DFT results

[r2SCAN] monoclinic HfO2 (P21/c), Si on Hf's site next to interstitial F (remark: Si_Hf–F_i(+2) can rearrange into a lower defect; Si_Hf–F_i can rearrange into a lower defect; the host may rearrange around Si_Hf–F_i(+2); F_i(+1) can rearrange into a lower defect; F_i can rearrange into a lower defect): complex binding energy for Si_Hf^{+} + F_i^{+} -> (Si_Hf-F_i)^{2+} (positive = bound) = 0.27 eV
[HSE06] zincblende SiGe (F-43m, #216), vacancy–P defect pair (VGe–PSi), ordered alloy (remark: P_Si–v_Ge(-1) can rearrange into a lower defect; P_Si(+1) can rearrange into a lower defect; v_Ge(-1) can rearrange into a lower defect): complex binding energy for E_F = E_v + E_g/2 (positive = bound) = 1.32 eV
[PBE0] wurtzite aluminum nitride, Mg–Ge defect pair (MgAl–GeAl): complex binding energy for Ge_Al^{+} + Mg_Al^{0} -> (Ge_Al-Mg_Al)^{+} (positive = bound) = 0.13 eV, complex binding energy for Ge_Al^{+} + Mg_Al^{-} -> (Ge_Al-Mg_Al)^{0} (positive = bound) = 0.59 eV, complex binding energy for Ge_Al^{-} + Mg_Al^{-} -> (Ge_Al-Mg_Al)^{2-} (positive = bound) = -0.28 eV
[HSE06] m-zirconia, Ta–N defect pair (TaZr–NO): complex binding energy for E_F = E_v + E_g/2 (positive = bound) = 0.50 eV, complex binding energy for n-type limit, E_F = E_c (positive = bound) = 0.14 eV, complex binding energy for neutral pair from neutral constituents (positive = bound) = 3.55 eV
[HSE06] diamond cubic silicon (Fd-3m, #227), F–vacancy defect pair (F_i–V_Si) (remark: the host may rearrange around v_Si(-2)): complex binding energy for n-type limit, E_F = E_c (positive = bound) = 1.93 eV